Within DFT (r2SCAN), AlIn6Sb7 in No. 119 is found to have a lowest optical phonon at the zone centre (negative if imaginary) of 29.61 cm⁻¹, a mean lattice thermal conductivity at 300 K of 10.67 W/(m K), a lattice thermal conductivity across the c axis at 300 K of 12.18 W/(m K) and a mean lattice thermal conductivity at 300 K with a single isotope of each element of 10.73 W/(m K).

Within DFT-PBEsol, delta-tungsten mononitride (+3.6% shear, axes [1-100] and [11-20]) is found to have a lowest optical phonon at the zone centre (negative if imaginary) of 455.7 cm⁻¹.

Within GFN1-xTB (tight binding), In4N3P in No. 6 is found to have a lowest optical phonon at the zone centre (negative if imaginary) of 45.29 cm⁻¹.

Pb2Se4SnZn in No. 6 was studied in DFT (r2SCAN), where its lowest optical phonon at the zone centre (negative if imaginary) equals 16.48 cm⁻¹, its mean electronic relative permittivity equals 8.309 and its long-wavelength refractive index (mean over directions) equals 2.882.

Within BEEF-vdW, As2HfIr2Zr in No. 115 is found to have a lowest optical phonon at the zone centre (negative if imaginary) of 99.44 cm⁻¹.

LaO3Tl in No. 194 was studied in hybrid DFT (HSE06), where its lowest optical phonon at the zone centre (negative if imaginary) equals -51.73 cm⁻¹.

Within DFT (r2SCAN), Al3InSe4 in No. 221 is found to have a lowest optical phonon at the zone centre (negative if imaginary) of 42.06 cm⁻¹.

Within DFT (r2SCAN), AgBr3Fr4 in No. 65 is found to have a lowest optical phonon at the zone centre (negative if imaginary) of 16.63 cm⁻¹.

GaPt2SbZr2 in No. 122 (4 GPa) was studied in DFT-PBEsol, where its lowest optical phonon at the zone centre (negative if imaginary) equals 100.5 cm⁻¹.

Within PET-OMat-S (machine-learned potential), Rh3SiZr2 in No. 166 is found to have a lowest optical phonon at the zone centre (negative if imaginary) of -29.57 cm⁻¹.

AgPtZr4 in No. 123 was studied in EAM (force field), where its lowest optical phonon at the zone centre (negative if imaginary) equals 67.95 cm⁻¹.

FeLaO6Sr2 in No. 225 (at the lattice parameters of Ba2LaFeO6) was studied in MACE-MPA-0 (machine-learned potential), where its lowest optical phonon at the zone centre (negative if imaginary) equals -142.8 cm⁻¹.

AsCa2PS6 in No. 146 (-0.5% (0001) biaxial strain) was studied in rVV10, where its lowest optical phonon at the zone centre (negative if imaginary) equals 42.00 cm⁻¹.

Within DFT-PBEsol, hexagonal hafnium diboride (+1.5% [11-20] uniaxial strain) is found to have a lowest optical phonon at the zone centre (negative if imaginary) of 441.4 cm⁻¹.

TiGaO3 in R-3 was studied in DFT-PBEsol, where its lowest optical phonon at the zone centre (negative if imaginary) equals 73.51 cm⁻¹.

Within DFT (r2SCAN), S3SeTe3Y4 in No. 5 is found to have a lowest optical phonon at the zone centre (negative if imaginary) of 13.93 cm⁻¹, a mean electronic relative permittivity of 7.460 and a long-wavelength refractive index (mean over directions) of 2.731.

Within HISS, Mg2ScSn in No. 123 (4 GPa) is found to have a lowest optical phonon at the zone centre (negative if imaginary) of 160.6 cm⁻¹.

ottemannite (Sn2S3) in Pnma (+1.5% uniaxial strain along [010]) was studied in DFT (r2SCAN), where its lowest optical phonon at the zone centre (negative if imaginary) equals 27.68 cm⁻¹.

Within DFT (r2SCAN), BiZnZr in No. 139 is found to have a lowest optical phonon at the zone centre (negative if imaginary) of 61.63 cm⁻¹.

AlGa6N7 in No. 160 was studied in DFT-PBEsol, where its lowest optical phonon at the zone centre (negative if imaginary) equals 66.57 cm⁻¹, its mean lattice thermal conductivity at 300 K equals 121.5 W/(m K), its lattice thermal conductivity across the c axis at 300 K equals 138.6 W/(m K), its lattice thermal conductivity along the c axis at 300 K equals 87.25 W/(m K) and its mean lattice thermal conductivity at 300 K with a single isotope of each element equals 141.2 W/(m K).

Within DFT-PBEsol, GaIn4N5 in I-4m2 (on the lattice of ScIn4N5) is found to have a lowest optical phonon at the zone centre (negative if imaginary) of 80.51 cm⁻¹.

Within DFT-PBEsol, Ge4SiSn3 in No. 8 (+3% [001] uniaxial strain) is found to have a lowest optical phonon at the zone centre (negative if imaginary) of 37.61 cm⁻¹.

Within DFT-PBEsol, Au3F2Se in No. 71 is found to have a lowest optical phonon at the zone centre (negative if imaginary) of -48.15 cm⁻¹.

Ag2MnPbTe4 in No. 121 (at the lattice parameters of Ag2HgPbTe4) was studied in DFT-PBEsol, where its lowest optical phonon at the zone centre (negative if imaginary) equals 35.61 cm⁻¹.

Within DFT-PBEsol, CoIrAg in I4mm is found to have a lowest optical phonon at the zone centre (negative if imaginary) of 103.7 cm⁻¹.

Within PET-MAD-S 1.6 (machine-learned potential), Ag2GeTe4Zn in No. 121 is found to have a lowest optical phonon at the zone centre (negative if imaginary) of 43.78 cm⁻¹, a mean lattice thermal conductivity at 300 K of 2.093 W/(m K), a lattice thermal conductivity across the c axis at 300 K of 2.234 W/(m K), a lattice thermal conductivity along the c axis at 300 K of 1.813 W/(m K) and a mean lattice thermal conductivity at 300 K with a single isotope of each element of 2.115 W/(m K).

Within DFT-PBEsol, NbSi2 (niobium disilicide) in No. 63 (+2.4% (001) biaxial strain) is found to have a lowest optical phonon at the zone centre (negative if imaginary) of 87.26 cm⁻¹.

RbKLiAs in P21/m was studied in hybrid DFT (HSE06), where its lowest optical phonon at the zone centre (negative if imaginary) equals 51.77 cm⁻¹.

Within GFN1-xTB (tight binding), Ga5P4Sb in No. 44 (+1% (100) biaxial strain) is found to have a lowest optical phonon at the zone centre (negative if imaginary) of 41.67 cm⁻¹.

I2OTh in No. 160 was studied in MACE-MPA-0+D3(BJ) (machine-learned potential), where its lowest optical phonon at the zone centre (negative if imaginary) equals 60.59 cm⁻¹.

Within DFT (LDA), Sn2Ge5Si in P3m1 is found to have a lowest optical phonon at the zone centre (negative if imaginary) of 43.14 cm⁻¹.

AlBaMgSn2 in No. 119 (+0.75% shear, axes [001] and [100]) was studied in DFT-PBEsol, where its lowest optical phonon at the zone centre (negative if imaginary) equals 47.12 cm⁻¹.